Calculated properties

r2SCAN predicts that Ca<sub>2</sub>CuAu<sub>3</sub>Zn<sub>4</sub> (P-4m2) has an average volume of calcium atoms by Bader partitioning of 14.1 Å³, an average volume of copper atoms by Bader partitioning of 16.8 Å³, an average volume of gold atoms by Bader partitioning of 27.5 Å³ and an average volume of zinc atoms by Bader partitioning of 16.0 Å³.
r2SCAN+rVV10 shifted to the HSE06 gap gives BiGaAlSe<sub>4</sub> (P4/nnc) a refractive index in the long-wavelength limit of 2.79, an ion-clamped dielectric constant of 7.78, a n at 589 nm of 3.08, a long-wavelength birefringence of 0.118, an optical birefringence at 589 nm of 0.175 and an Abbe's number of 7.1.
r2SCAN gives La<sub>8</sub>PtZn<sub>2</sub> (C2/m) an imaginary part of the interband dielectric function at 3 eV of 8.4 and an imaginary part of the interband dielectric function at 5 eV of 5.7.
HSE06 gives the point defect Sn<sub>In</sub> in InGaO<sub>3</sub> II a (+/0) donor level above the valence band of 3.25 eV and a (+/0) donor level below the conduction band of 0.02 eV.
r2SCAN gives Al<sub>2</sub>SnO<sub>5</sub> (Cmcm) a B<sub>0</sub> of 187 GPa.
r2SCAN predicts that CaRuGe<sub>3</sub> (P6<sub>3</sub>/mmc) has a V/N of 19 Å3/atom.
HSE06 predicts that Zr on W's site in amorphous WO3 (mean over sites) (remark: this method failed its lab check; a learned potential made the glass; the carrier often lies away from the defect) has a (2−/3−) triple acceptor level above the valence band of 3.45 eV and a (2−/3−) triple acceptor level below the conduction band of 0.32 eV.
r2SCAN gives Sr2BN2I (P21/m) (at 300 K) a median mean free path (MFP) of heat-conducting phonons of 11 nm, a median speed of heat-carrying phonons of 1.6 km/s and a median lifetime of heat-carrying phonons of 7.5 ps.
r2SCAN+rVV10 predicts that the (001) facet of BaCuScTe<sub>3</sub> (Cmcm) (top layer a half layer of BaCuTe, then Te) has a shift of the outer Cu atoms toward the vacuum, relative to the slab midplane of -0.62 Å, a shift of the outer Ba atoms toward the vacuum, relative to the slab midplane of -0.48 Å and a shift of the outer Te atoms toward the vacuum, relative to the slab midplane of 0.27 Å.
r2SCAN with HSE06 band edges predicts that the point defect Ge<sub>Y</sub> in Y<sub>3</sub>CuGeSe<sub>7</sub> (P6<sub>3</sub>) (remark: further charges may be stable) has a (0/−) acceptor level above the valence band of 0.37 eV and a (0/−) acceptor level below the conduction band of 1.69 eV.
r2SCAN gives K<sub>2</sub>SnO<sub>3</sub> (Pnma) a √⟨u_a²⟩ of K at 298 K of 0.141 Å, a root-mean-square displacement of potassium atoms along b at 298 K of 0.123 Å, an rms vibrational amplitude of potassium in the c direction at 298 K of 0.130 Å, a √⟨u_a²⟩ of Sn at 298 K of 0.070 Å, a root-mean-square displacement of tin atoms along b at 298 K of 0.091 Å and an rms vibrational amplitude of tin in the c direction at 298 K of 0.093 Å.
r2SCAN gives maleevite (BaSi<sub>2</sub>B<sub>2</sub>O<sub>8</sub>) (T = 300 K) a median mean free path (MFP) of heat-conducting phonons of 42 nm, a median speed of heat-carrying phonons of 3.1 km/s and a median lifetime of heat-carrying phonons of 13 ps.